Simulation summary

[HSE06 hybrid DFT] trigonal Pd9AlMn2 [P-3m1, no. 164] (remark: another spin order may be lower): total spin moment = 10.61 μB per formula unit
[r2SCAN meta-GGA] monoclinic PtLi2O3 [C2/m, no. 12]: magnetic moment = 0.00 μB per formula unit
[DFT (PBEsol)] trigonal Ni2AlFe3 [P3m1, no. 156] (remark: doubtful; another spin order may be lower): magnetic moment = 0.95 μB per formula unit
[r2SCAN meta-GGA] tetragonal Pt3Ca5 [I4/mcm, no. 140]: magnetic moment per formula unit = 0.00 μB
[r2SCAN meta-GGA] Ni2CuSn [Fm-3m]: net moment per formula unit = 0.00 μB
[r2SCAN meta-GGA] hexagonal Mn6YSi6 [P6/mmm, no. 191]: magnetic moment per formula unit = 0.00 μB
[r2SCAN+rVV10] tetragonal V2BaOTe2 [P4/mmm, no. 123]: magnetic moment = 0.00 μB/formula unit
[r2SCAN+rVV10] hexagonal Al3Ni2La [P6/mmm, no. 191]: magnetic moment = 0.00 μB/formula unit
[DFT (PBEsol)] monoclinic FeMgO2 [C2/m, no. 12] (remark: not the ground state): magnetic moment per formula unit = 0.00 μB
[r2SCAN meta-GGA] tetragonal Ga2SiS [I-42d, no. 122]: magnetic moment per formula unit = 0.00 μB
[r2SCAN meta-GGA] Gd2O3 [C2/m] (remark: the magnetic order is undecided): net moment = 0.00 μB/formula unit
[r2SCAN meta-GGA] hexagonal Ga4Ti5 [P6_3/mcm, no. 193] (remark: the magnetic order is undecided): total spin moment = 2.44 μB/formula unit
[DFT (PBEsol)] PtNi5 [Pmmm] (remark: another spin order may be lower): magnetic moment per formula unit = 3.74 μB
[DFT (PBEsol)] ErVO4 [I41/a] (remark: other calculations of this phase find no net moment): total magnetic moment per formula unit = 3.0 μB
[r2SCAN meta-GGA] triclinic Ti2Hf5Sc2N10 [P-1, no. 2]: total magnetic moment = 0.00 μB per formula unit
[r2SCAN+U] Na8ZnMn2O3F8 [P3m1]: net magnetic moment = 0.00 μB/formula unit
[r2SCAN meta-GGA] CuGe2 [Fm-3m]: magnetic moment = 0.00 μB/formula unit
[PBE+U] tetragonal Mn3La2Li2O10 [I4/mmm, no. 139] (remark: another spin order may be lower): magnetic moment per formula unit = 8.99 μB
[revTPSS] rhombohedral FeBiO3 [R3c, no. 161] (remark: not the ground state): net magnetic moment = 3.32 μB/formula unit
[r2SCAN+rVV10] cubic Cs2NaCoC6N6 [Fm-3m, no. 225]: total magnetic moment = 0.00 μB/formula unit
[DFT (PBE)] cubic Cd3Ca [Pm-3m, no. 221]: magnetic moment per formula unit = 0.00 μB
[r2SCAN+rVV10] orthorhombic Au2La [Imma, no. 74]: total magnetic moment = 0.00 μB/formula unit
[r2SCAN meta-GGA] trigonal Rh2Mg3H12 [P-3, no. 147]: magnetic moment per formula unit = 0.00 μB
[r2SCAN meta-GGA] triclinic Mo2ZnO7 [P1, no. 1]: net magnetic moment = 0.00 μB per formula unit